Computed values

Crystal	Symmetry	System	expt.	Theory	Remark	Result
rhombohedral EuPb3I8	R-3m, #166	-	-	r2SCAN+rVV10	-	nearest neighbours (Eu–I) 3.23 Å; nearest neighbours (Pb–I) 3.24 Å
tetragonal Sn2Sc2Sr2O	I4/mmm, #139	-	-	r²SCAN	-	elastic constant (C11) 113 GPa; elastic constant (C12) 52.3 GPa; elastic constant (C13) 25.3 GPa; elastic constant (C33) 84.9 GPa; elastic constant (C44) 33.5 GPa; elastic constant (C66) 75.9 GPa
orthorhombic Bi2Mg4AsPO12	Amm2, #38	-	-	GGA-PBEsol	doubtful	hole mass (harmonic mean over directions) 2.070 m_e
orthorhombic AuRu2Sc8	Imm2, #44	-	-	r²SCAN	-	interband ε2 (3 eV) 16; interband ε2 (5 eV) 6.4
cadmium telluride	-	-	C44 20.4 GPa (cubic)	vdW-DF-cx	-	elastic constant C33 50.1 GPa; elastic constant C44 18.6 GPa; elastic constant C66 18.6 GPa
tetragonal Ga4Ir3NiSr2	P-4m2, #115	-	-	r²SCAN	-	unscreened plasma energy of free electrons 3.60 eV; least unscreened plasma energy over polarisations 3.07 eV; lowest plasmon 13.59 eV; plasmonic quality −ε1/ε2 at 633 nm 0.30; sunlight absorbed by an opaque piece 38 %; daylight through a 10 nm film 25 %
tetragonal PdYbF4	I4/mcm, #140	-	-	r²SCAN	-	elastic constant (C11) 143 GPa; elastic constant (C12) 78.5 GPa; elastic constant (C13) 81.0 GPa; elastic constant (C33) 181 GPa; elastic constant (C44) 30.4 GPa; elastic constant (C66) 48.4 GPa
rhombohedral Co12YB6	R-3m, #166	-	-	r²SCAN	-	compliances at 0 K (S11 + S12) 2.35 1/TPa; compliances at 0 K (S13) -0.80 1/TPa; compliances at 0 K (S33) 3.16 1/TPa
Hf3GaC	Cmcm	-	-	r²SCAN	-	shear modulus 110 GPa; Young's modulus 267 GPa
NaSr3IrO6	R-3c	-	-	HSE	-	calculated band gap 1.36 eV
cubic Pb3CaF8	Pm-3m, #221	-	-	PET-MAD-S 1.6 (machine-learned potential)	-	energy of formation -3.00 eV per atom
cubic perovskite SrFeO3	Pm-3m	-1.5% biaxial strain in the (110) plane	-	GGA-PBEsol	-	lowest optical phonon at the zone centre (negative if imaginary) 161.1 cm⁻¹
La11In20SbO48	F222	-	-	HSE	-	energy of formation -2.23 eV per atom
tetragonal Al2Ru3Mo(110) surface	P4/mmm, #123	8.4 Å thick film	-	HSEsol	-	calculated band gap 0.00 eV
Ca2LaAlN	P4/mmm	-	-	PET-MAD-S 1.6 (machine-learned potential)	-	energy of formation -0.79 eV per atom
rhombohedral ScTiBr6	R-3, #148	-	-	GGA-PBEsol	-	elastic constant C13 18.32 GPa; elastic constant C33 61.20 GPa; elastic constant C44 27.63 GPa; largest spin moment on one atom 0.853 μB; Poisson's ratio (Hill average) 0.178; longitudinal speed of sound in a polycrystal 3.496 km/s
monoclinic Cr3CuO8	C2/m, #12	-	-	r2SCAN+U	-	elastic constant (C11) 129 GPa; elastic constant (C12) 63.8 GPa; elastic constant (C13) 27.8 GPa; elastic constant (C22) 230 GPa; elastic constant (C23) 58.6 GPa; elastic constant (C33) 86.7 GPa
monoclinic NbTaGe4	C2/m, #12	-	-	r²SCAN	-	permittivity at 633 nm (ε1) 6.9; permittivity at 633 nm (ε2) 23
tetragonal Al4Ag8Tb	I4/mmm, #139	neutral aluminum vacancy (V_Al)	-	r²SCAN	4f moments left out	change of the net moment by a vacancy 0.00 μB
Rb2CdGeI6	R-3	-	-	r2SCAN+rVV10	-	energy of formation -0.96 eV per atom
UCr4C4	I4/m	-	-	r²SCAN	-	electrons per atom (filled shells, U 6d) 2.6; electrons per atom (filled shells, U 5f) 2.9; band centre from the Fermi level (filled shells, U 5f) -1.09 eV; electrons per atom (filled shells, Cr 3d) 5.0; band centre from the Fermi level (filled shells, Cr 3d) -2.71 eV; electrons per atom (filled shells, C 2p) 3.1
tetragonal AgCaSeF	P4/nmm, #129	p-type conduction	-	r2SCAN with spin–orbit coupling	-	highest power factor over relaxation time (with a coefficient of at least 100 microvolt per K, 300 K) 15 ×10¹⁰ W/(m K² s)
Mg2CdSeS2	Cmc21	holes	-	r2SCAN with spin–orbit coupling	-	Seebeck coefficient at 900 K (doping 1e+18 per cm³) 792 μV/K; Seebeck coefficient at 900 K (doping 1e+19 per cm³) 594 μV/K; Seebeck coefficient at 900 K (doping 1e+20 per cm³) 397 μV/K; Seebeck coefficient at 900 K (doping 1e+21 per cm³) 210 μV/K
orthorhombic CoMnAs2	Pmc2_1, #26	-	-	r²SCAN	-	field gradient Vzz (Mn) -3.28 ×10²¹ V/m²; field gradient's asymmetry (Mn) 0.29; quadrupole coupling size (Mn) 26.2 MHz; highest NQR line (Mn) 7.72 MHz; field gradient Vzz (Co) 1.77 ×10²¹ V/m²; field gradient's asymmetry (Co) 0.99
BaCaTe2	P63/mmc	-	-	r2SCAN+rVV10	-	electron mass (in the ab plane) 0.57 m_e; electron mass (along c) 0.38 m_e
tetragonal Rh4Sc3Ge	P4/mmm, #123	-	-	r²SCAN	-	shear modulus 49.5 GPa; Young's modulus 135 GPa; Poisson ratio 0.36; density 8.20 g/cm³; hydrostatic bulk modulus 166 GPa; universal anisotropy index 0.71
orthorhombic SnGaCaSr	Amm2, #38	-	-	r²SCAN	-	interband ε2 (3 eV) 12; interband ε2 (5 eV) 5.6
triclinic Sc(OH)Br2·5H2O	P-1, #2	-	-	r2SCAN+rVV10	-	electrons per atom (filled shells, Br 4p) 5.6; band centre from the valence band top (filled shells, Br 4p) -0.84 eV
tetragonal GaZnTiHf	I-4m2, #119	-	-	r²SCAN	-	states at Fermi level with spin-orbit coupling 0.59 per eV per atom
β-Ga2O3/β-Al0.75In0.5Ga0.75O3 interface, (010) orientation, at the in-plane lattice constant of β-Ga2O3	-	-	-	a dielectric-dependent hybrid with spin–orbit coupling	-	electron barrier from the first layer into the second -0.027 eV; calculated first layer's gap 5.041 eV; calculated second layer's gap 4.960 eV
tetragonal Ga3ZnIr4La2	P-4m2, #115	-	-	r²SCAN	metallic, and in good metals electrons carry most of the heat	bulk over shear modulus 3.48; longitudinal sound speed 4.12 km/s; transverse sound speed 1.88 km/s; mean sound speed 2.12 km/s; Debye temperature 237 K; minimum lattice thermal conductivity 0.62 W/(m K)
BaBeSnO4	Cm	-	-	MACE-MPA-0 (machine-learned potential)	-	lowest optical phonon at the zone centre (negative if imaginary) -56.44 cm⁻¹